Calculated properties

crystal	space group	functional	remark	result
In4Al3N2As5	R3m	PET-OMat-S (machine-learned potential)	-	unit cell volume (hexagonal axes, Z = 3) 955.8 Å³; volume per atom 22.76 Å³
cesium magnesium copper arsenide CsMg<sub>2</sub>Cu<sub>2</sub>As<sub>3</sub>	Pmmm	DFT-r2SCAN	-	unit cell volume 187.3 Å³; number of formula units Z 1; volume per atom 23.42 Å³
AlBN<sub>2</sub>	P-6m2	PBE+D3(BJ)	-	volume of the conventional unit cell (4 atoms) 48.65 Å³
intermetallic Pt<sub>4</sub>Ag	C2/m	EAM (force field)	-	unit cell volume 152.3 Å³; number of atoms in the cell 10
PbCdHgSn<sub>2</sub>S<sub>5</sub>	I4mm	PET-OMat-S (machine-learned potential)	doubtful: the cells may differ in a second way, such as a distortion that only some of them made, so their differences needn't come from the stated change	unit-cell volume (20 atoms) 484.3 Å³; volume per atom 24.21 Å³
β-cobalt tetraborate	-	r2SCAN+U	-	cell volume 363.8 Å³; number of atoms in the cell 48
La<sub>7</sub>BCl<sub>12</sub>	R-3	r2SCAN+rVV10	-	volume of the unit cell (hexagonal axes, Z = 3) 1823 Å³
sodium magnesium selenide Na<sub>2</sub>MgSe<sub>2</sub>	Ibam	PBEsol+D3(BJ)	-	cell volume V 472.0 Å³; number of atoms in the cell 20
HfSi2O6	Pbcn	DFT-r2SCAN	-	conventional cell volume 451.4 Å³; number of formula units Z 4
intermetallic Ta<sub>5</sub>Al<sub>3</sub>	Cmmm	DFT-r2SCAN	-	unit-cell volume (Z = 2) 272.3 Å³
intermetallic FeCo<sub>2</sub>Ni	R3m	DFT-PBEsol	-	volume of the conventional unit cell (hexagonal axes, 12 atoms) 127.1 Å³; volume per atom 10.60 Å³
BeZnPb2Sb3P	P1	DFT-PBEsol	-	cell volume V (Z = 1) 224.6 Å³